When Tl2CS3 in C2/c is calculated with r2SCAN+rVV10, the nearest-neighbour C–S distance is 1.71 Å and the nearest-neighbour Tl–S distance is 3.06 Å.
We ran r2SCAN on Sc4Bi2N in I4/mmm and found that its total magnetic moment per atom is 0.25 Bohr magnetons per atom.
We ran r2SCAN on AgHf2(PO4)3 in R-3c and found that its u_rms of O along c at 298 K is 0.113 Å and its rms vibrational amplitude of oxygen in a direction perpendicular to c at 298 K is 0.114 Å.
When a neutral vacant In site (4-fold site) in In7Ni3 in Im-3m (Ni-rich limit, 40-atom supercell) is calculated with PBEsol, the energy of formation is 1.84 eV.
We ran HSE06 on RbOsF6 in R-3m (remark: doubtful) and found that its ΔHf is -2.31 eV per atom.
We ran r2SCAN+rVV10 with HSE06 band edges on interstitial Al in AlSr3Sb3 in Cmce and found that its unpaired-electron count n_unp at a net charge of +3 is 0.00, its unpaired-electron count n_unp at a net charge of +2 is 1 and its unpaired-electron count n_unp at a net charge of +1 is 0.00.
When PrLi3Sb2 in P-3m1 is calculated with HSE06, the undoped thermopower at 300 K with ∇T along a is -217 uV/K, the undoped thermopower at 600 K with ∇T along a is -167 uV/K, the undoped thermopower at 900 K with ∇T along a is -126 uV/K, the Sc (undoped, 300 K) is 155 uV/K, the Sc (undoped, 600 K) is 126 uV/K and the Sc (undoped, 900 K) is 118 uV/K.
We ran r2SCAN+U+rVV10 on K2PbMnI6 in R-3 and found that its convex hull distance ΔE_hull is 49 meV/atom, its theoretical density is 4.46 g/cm3 and its heat of formation with spin-orbit effects included is -1.069 eV per atom.
We ran r2SCAN on GaZn2AgSe4 in I-42m and found that its percent expansion of the a axis for 1% volume expansion is 0.32 and its Δc/c0 in percent at a ΔV/V0 of 1% is 0.35.
When CmBO3 in Pnma is calculated with r2SCAN, the nearest-neighbour B–O distance is 1.36 Å and the shortest Cm–O bond length is 2.38 Å.
When Si on Al's site in InAlN2 in I-42d is calculated with DD-RSH-CAM, the (+1/0) CTL above the VBM is 2.88 eV and the (+1/0) CTL below the CBM is 0.03 eV.
We ran r2SCAN+rVV10 on Ca2Ga2O5(010) [Ima2] covered by Cd(0001) [P6_3/mmc] (remark: this method failed a lab check: work of separation) and found that its work per unit area to separate the interface into two free surfaces is 0.770 J/m2.
When Zn2Pd5P in Pbam is calculated with r2SCAN, the real part of the dielectric constant at a wavelength of 633 nm is -5.3 and the imaginary part of the dielectric function at 633 nm is 21.
When ordered Sc0.5In0.25Ga0.25N in Cmmm is calculated with r2SCAN, the cell parameter a is 6.336 Å, the b is 9.087 Å, the unit-cell parameter c is 3.150 Å, the theoretical density is 6.053 g/cm3, the average nearest-neighbour interatomic distance is 2.201 Å and the shortest Sc nearest-neighbour distance is 2.234 Å.
When NaLa6OsI12 in R-3 is calculated with r2SCAN+rVV10, the mean atoms-in-molecules (AIM) basin volume for Na is 10.0 Å3, the mean atoms-in-molecules (AIM) basin volume for La is 23.9 Å3, the mean atoms-in-molecules (AIM) basin volume for Os is 38.0 Å3 and the mean atoms-in-molecules (AIM) basin volume for I is 52.1 Å3.
We ran AM05 on TiTa4Mo in C2/m (-1.5% uniaxial strain along [100]) and found that its density of states within about 0.2 eV of the Fermi energy is 1.320 states/eV per atom.
When TiULiSe4 in Imma is calculated with r2SCAN, the m(U) is 2.11 μ_B and the m(Ti) is 0.79 μ_B.
We ran r2SCAN on ordered Sn0.4Si0.6 in C2/m and found that its average volume per atom is 25.4 Å3/atom.
We ran r2SCAN shifted to the HSE06 gap on OsPaMg2O8 in Cmmm and found that its real part of the refractive index for E ∥ a at 589 nm is 2.76, its refractive index along the b axis at 589 nm is 2.13 and its real part of the refractive index for E ∥ c at 589 nm is 3.62.
We ran r2SCAN+rVV10 on MgBa2S3 in Pnma (for T = 600 K) and found that its κ_lat (a axis) is 1.1 W/mK, its κL along b is 1.7 W/mK and its phonon thermal conductivity parallel to c is 0.94 W/mK.
We ran r2SCAN on the (100) surface of La5Zn2Sn in I4/mcm (ending in 2 La over Zn) and found that its mean in-plane tensile surface stress is 0.6 N/m.
When AuKCl4 in P2_1/c is calculated with HSE06@PBE, the theoretical lowest direct band-gap energy E_dir is 2.737 eV.
When a film of CuZn(110) on NiGe(011) is calculated with r2SCAN+rVV10, the reversible work per unit area to separate the interface into two free surfaces is 2.37 J/m2, the W_adh (upper limit 2 × metal surface energy) is 2.37 J/m2, the contact angle is 62 ° and the interfacial separation is 1.78 Å.
We ran r2SCAN on the CuNi2Li6N3 (11-20) surface in P-31m and found that its surface energy σ is 0.49 J/m2.
When CdPt3 in P4/mmm (cell parameters taken from Pt3Au) is calculated with r2SCAN, the density of states within about 0.2 eV of the Fermi energy is 1.043 states/eV per atom, the ⟨vF⟩ is 3.790 10⁵ m/s, the Drude plasma energy ħω_p averaged over directions is 6.352 eV, the intraband plasma frequency ωp (E ∥ ab) is 7.222 eV, the bare c-axis plasma frequency ωp,c is 4.092 eV and the direction-averaged ρλ is 7.501 10⁻¹⁶ Ω m².
We ran r2SCAN with HSE06 band edges on a N dopant on an O site in SnTiCa2Si2O10 in P-1 (2i position, fractional coordinates 0.1, 0.68, 0.87) (remark: further charges may be stable) and found that its ZPL of the conduction-band-to-defect transition (initial charge state 0) is 2.92 eV, its lattice reorganization energy λ (e⁻ capture, initial q = 0) is 1.55 eV, its avg. phonon energy (e⁻ capture at q = 0) is 64 meV, its lower bound on the HR factor for electron capture at charge 0 is 24.1, its classical NMP barrier (e⁻ capture, initial charge state 0) is 0.30 eV and its PL band maximum ħω_max for radiative capture of a CBM electron in charge state 0 is 1.37 eV.
We ran r2SCAN on PdNiSc2Sb2 in Pm and found that its mean atoms-in-molecules (AIM) basin volume for Sc is 11.5 Å3, its mean atoms-in-molecules (AIM) basin volume for Ni is 17.1 Å3, its mean atoms-in-molecules (AIM) basin volume for Pd is 22.3 Å3 and its mean atoms-in-molecules (AIM) basin volume for Sb is 28.9 Å3.
We ran r2SCAN on UOs4P12 in Im-3 and found that its μ_0M_s is 0.090 T.
We ran r2SCAN+rVV10 on F-43m GaSb(110) on P-4m2 CdZnTe2(100) [zincblende (110)], fit 3 and found that its reversible work per unit area to separate the interface into two free surfaces is 0.49 J/m2, its minimum film–substrate interatomic distance is 2.41 Å and its potential energy step across the interfacial dipole layer is -0.02 eV.
We ran r2SCAN+U on WCoLaNaO6 in P2_1 (for T = 300 K) and found that its phonon frequency at 50% of cumulative κ_lat (grain size 100 nm) is 58 cm⁻¹ and its phonon frequency at 90% of cumulative κ_lat (grain size 100 nm) is 261 cm⁻¹.
When a Co dopant on a Zn site in Zn3Se2S in Cc is calculated with the study of a defect in HSE06 (in r2SCAN's lattice), the acceptor transition level of the defect above the valence band maximum (HSE06) is 2.53 eV and the distance of the deepest charge transition level from the closer band edge, calculated with HSE06 is 0.14 eV.
When Zn2Cu4Ca3 in C2/m is calculated with r2SCAN, the ρ × λ (worst axis) is 19.0 ×10⁻¹⁶ Ω m².